DFT results

Within r2SCAN meta-GGA, Cu2InPd3 [P-3m1, #164] is found to have a conventional cell volume of 90.32 Å³ and a number of atoms in the cell of 6. LaSeO3H [P21/m] was studied in BEEF-vdW, where its conventional cell volume equals 238.4 Å³ and its number of atoms in the cell equals 12. ZnCd3Te4 [P-43m, #215] was studied in DFT (PBE), where its conventional cell volume equals 276.0 Å³ and its number of formula units Z equals 1. Hg2STe [I-42d] was studied in PET-OMAD-S (machine-learned potential), where its conventional cell volume (16 atoms) equals 474.3 Å³. GaPtLi [P63/mmc, #194] was studied in r2SCAN meta-GGA, where its conventional cell volume (6 atoms) equals 87.12 Å³. KCuU2V2O12 [P21/c] was studied in r2SCAN meta-GGA, where its conventional cell volume (Z = 2) equals 654.8 Å³. Within r²SCAN+rVV10, Cd4ZnS5 [R3m] is found to have a conventional cell volume (hexagonal axes) of 1431 Å³, a number of formula units Z of 6 and a volume per atom of 23.85 Å³. Within r2SCAN meta-GGA, HfZrGe2 [Pm] is found to have a conventional cell volume of 73.75 Å³, a number of formula units Z of 1 and a volume per atom of 18.44 Å³.